DFT results

Au2SbSn (space group #123); r2SCAN; phonon-limited resistivity at 300 K along the most conductive direction (r2SCAN): 10.88 μΩ cm; ρ_max/ρ_min over crystal directions in r2SCAN: 1.13; phonon-limited resistivity at 77 K from the Ziman formula (r2SCAN): 2.53 μΩ cm; phonon-limited temperature coefficient of resistivity α (r2SCAN, 300 K): 0.340 % per K; τ_Drude (300 K, r2SCAN): 4.8 fs; r2SCAN plasma frequency: 9.50 eV
Hf2ZrC3 (space group P-3m1); r2SCAN; phonon-limited resistivity at 300 K along the most conductive direction (r2SCAN): 14.66 μΩ cm; ρ_max/ρ_min over crystal directions in r2SCAN: 1.01; phonon-limited resistivity at 77 K from the Ziman formula (r2SCAN): 0.96 μΩ cm; phonon-limited temperature coefficient of resistivity α (300 K): 0.508 % per K; τ_Drude (300 K, r2SCAN): 26.8 fs; r2SCAN plasma frequency: 3.52 eV